DFT (PBEsol) gives tetragonal CaAg₄P₂ in P4₂/mnm, #136 a volume of the unit cell of 251.8 Å³ and a number of atoms in the cell of 14.
r2SCAN+rVV10 predicts that rhombohedral Sn₃Se₄ in R3̄m, #166 has a volume of the unit cell (hexagonal axes, Z = 3) of 555.4 Å³.
DFT (PBEsol) predicts that MoCo3 in Pm-3m has a volume of the unit cell of 44.38 Å³ and a number of formula units Z of 1.
r2SCAN meta-GGA predicts that W2B in Fddd has a volume of the unit cell of 589.0 Å³ and a number of formula units Z of 16.
PET-OMAD-S (machine-learned potential) predicts that La4PdPS2 in P2/m has a volume of the unit cell (8 atoms) of 206.4 Å³ and a volume per atom of 25.80 Å³.
r2SCAN meta-GGA predicts that YPtSb in F-43m has a volume of the unit cell of 285.6 Å³ and a number of atoms in the cell of 12.
r2SCAN meta-GGA predicts that tetragonal TiFe₄Si₃ in P4/mmm, #123 has a volume of the unit cell of 85.52 Å³, a number of formula units Z of 1 and a volume per atom of 10.69 Å³.
r2SCAN meta-GGA predicts that tetragonal CaPd₄Zn₂ in I4/mmm, #139 has a volume of the unit cell of 230.4 Å³, a number of atoms in the cell of 14 and a volume per atom of 16.46 Å³.
DFT (PBEsol) predicts that tetragonal CaZr₂Pd₂ in I4/mmm, #139 has a volume of the unit cell of 225.7 Å³, a number of atoms in the cell of 10 and a volume per atom of 22.57 Å³.
r2SCAN meta-GGA gives rhombohedral Cd₂Mg₅O₇ in R3m, #160 a volume of the unit cell (hexagonal axes) of 548.1 Å³ and a number of formula units Z of 3.
DFT (PBEsol) predicts that RbKS in P42/mmc has a volume of the unit cell (6 atoms) of 213.1 Å³ and a volume per atom of 35.52 Å³.
DFT (PBEsol) gives W3Co3SnGeSi2 in Pm a volume of the unit cell of 143.4 Å³ and a number of atoms in the cell of 10.
r2SCAN meta-GGA predicts that rhombohedral ZnSc₈Hf₃Zr₄N₁₆ in R3̄m, #166 has a volume of the unit cell (hexagonal axes, Z = 3) of 1107 Å³.
r2SCAN+rVV10 gives rhombohedral MgAl₂Se₄ in R3̄m, #166 a volume of the unit cell (hexagonal axes, 21 atoms) of 502.9 Å³.
r2SCAN+rVV10 gives Mn(OH)3 in Cc a volume of the unit cell of 205.8 Å³ and a number of atoms in the cell of 28.
DFT (PBEsol) predicts that NaI in Fm-3m has a volume of the unit cell (Z = 4) of 261.2 Å³.
rev-vdW-DF2 gives trigonal Zr₃SSeTe₄ in P3m1, #156 a volume of the unit cell of 257.6 Å³ and a number of formula units Z of 1.
DFT (PBEsol) predicts that orthorhombic CrCu₃ in Pmmn, #59 has a volume of the unit cell (8 atoms) of 96.94 Å³.
r2SCAN+rVV10 predicts that tetragonal Ti₃MoCuNi in I4/mmm, #139 has a volume of the unit cell of 344.3 Å³ and a number of atoms in the cell of 24.
r2SCAN+rVV10 gives Ba2Ge2Se5 in Pnma a volume of the unit cell of 1058 Å³, a number of atoms in the cell of 36 and a volume per atom of 29.38 Å³.
r2SCAN meta-GGA gives orthorhombic CsPdTlAs₂ in Pmma, #51 a volume of the unit cell of 328.1 Å³ and a number of atoms in the cell of 10.
r2SCAN meta-GGA gives Ge (germanium) a volume of the unit cell (8 atoms) of 182.8 Å³.
DFT-LDA gives orthorhombic PtNiSi₂ in Pmc2₁, #26 a volume of the unit cell of 105.2 Å³ and a number of atoms in the cell of 8.
DFT (PBEsol) predicts that HfNbC2 in Pmmn has a volume of the unit cell of 92.59 Å³, a number of atoms in the cell of 8 and a volume per atom of 11.57 Å³.
HSE06+D3 gives rhombohedral PbSnTeSe in R3m, #160 a volume of the unit cell (hexagonal axes) of 348.7 Å³ and a number of formula units Z of 3.
PET-OMat-S (machine-learned potential) predicts that monoclinic Ba₅Cd in C2/m, #12 has a volume of the unit cell (Z = 2) of 663.7 Å³.
r2SCAN+rVV10 gives TlS in R-3m a volume of the unit cell (hexagonal axes, 12 atoms) of 296.5 Å³ and a volume per atom of 24.71 Å³.
PET-OMAD-S (machine-learned potential) gives tetragonal La₄YAu₅ in P4/mmm, #123 a volume of the unit cell (Z = 1) of 251.4 Å³ and a volume per atom of 25.14 Å³.
r2SCAN+rVV10 gives orthorhombic Be(N₃)Cl in Pnna, #52 a volume of the unit cell (20 atoms) of 356.0 Å³ and a volume per atom of 17.80 Å³.
r2SCAN meta-GGA predicts that rhombohedral NiHf₃S₆ in R3̄, #148 has a volume of the unit cell (hexagonal axes) of 575.4 Å³, a number of atoms in the cell of 30 and a volume per atom of 19.18 Å³.
DFT (PBEsol) gives tetragonal Hf₃Zr₂CN₄ in I4mm, #107 a volume of the unit cell of 235.0 Å³ and a number of atoms in the cell of 20.
r2SCAN meta-GGA gives trigonal Rh₂In₃ in P3̄m1, #164 a volume of the unit cell (Z = 1) of 95.90 Å³.